Computed values

r2SCAN+rVV10 gives monoclinic PaIn₂LiTe₄ (#10) an onset of interband transitions of 0.56 eV, an absorptance averaged over the solar spectrum in the opaque limit of 60 %, a T_vis of a 10 nm film of 30 %, a width of the hyperbolic region of 0.00 eV and an average interband ε₂ between 800 and 2500 nm of 4.0.
r2SCAN predicts that ErVO4 (I41/amd) (at 300 K) has a median mean free path Λ of thermal energy carriers of 33 nm, a median group velocity of heat-carrying phonons of 2.9 km/s and a thermal-conductivity-weighted median phonon lifetime of 10 ps.
optB88-vdW predicts that YZn2Al (R-3m) has a formation enthalpy of -0.35 eV/atom.
r2SCAN, Reuss's bound at 300 K predicts that Ca3ZnAl4O10 (Pca21) has a bulk modulus in the Reuss approximation at T = 300 K from the r2SCAN meta-GGA of 100.9 GPa.
r2SCAN gives rhombohedral Zn₃IrCa₂ (#166) a bulk elastic modulus of 84 GPa.
r2SCAN predicts that schafarzikite-type zinc antimonite has a ∂P_a/∂T at constant strain at 300 K of 1.6 MPa/K, a b-axis thermal pressure coefficient at 300 K of 1.6 MPa/K and a temperature derivative of thermal pressure in the c direction at 300 K of 1.1 MPa/K.
HSE06 predicts that monoclinic AmBeKF₆ (#11) has a calculated lowest direct bandgap of 3.83 eV.
r2SCAN+rVV10 predicts that TaRuCoPt (P2/m) has a V/N of 13.8 Å3/atom.